{"formula": "SbGa3Se4Te2", "sg": "Cm", "case": "uniaxial strain ∥ [100]: +0.8%", "xc": "HSE06", "calculated band gap [eV]": 1.38}
{"formula": "rubidium niobium bismuth antimonide (Rb7NbBi2Sb2)", "sg": "Imma", "xc": "HSE06", "calculated band gap [eV]": 0.91}
{"formula": "silver nickel fluoride (Ag4Ni2F9)", "sg": "C2/c", "xc": "r2SCAN+U", "calculated band gap [eV]": 0.00}
{"formula": "MgNiRuGa", "sg": "Pmmm", "xc": "r2SCAN", "calculated band gap [eV]": 0.00}
{"formula": "ordered In4SbAs0.5P1.5", "sg": "Pm", "xc": "r2SCAN+rVV10", "calculated band gap [eV]": 0.00}
{"formula": "K3NaP2O7", "sg": "C222_1", "xc": "HSE06", "calculated band gap [eV]": 6.41}
{"formula": "hafnium ruthenium nickel silicide (HfRuNiSi2)", "sg": "I-4m2", "case": "(100) surface plane, 3.8 Å thick layer", "xc": "HSE06", "calculated band gap [eV]": 0.00}
{"formula": "titanium selenide (Ti2Se3)", "sg": "P2_1/m", "xc": "HSE06", "calculated band gap [eV]": 0.47}
{"formula": "Na6CaI8", "sg": "Fm-3m", "xc": "r2SCAN+rVV10", "calculated band gap [eV]": 4.56}
{"formula": "ordered Ga0.5Al0.5As", "sg": "C2/m", "xc": "optB88-vdW", "calculated band gap [eV]": 0.31}
{"formula": "cubic perovskite cesium calcium chloride", "xc": "r2SCAN+D3", "calculated band gap [eV]": 6.14}
{"formula": "lithium silver tantalum selenide (LiAg2TaSe4)", "sg": "I-4", "case": "uniaxial ε_[100] = -4.5%, ε_⊥ = 0", "xc": "PBEsol", "calculated band gap [eV]": 1.04}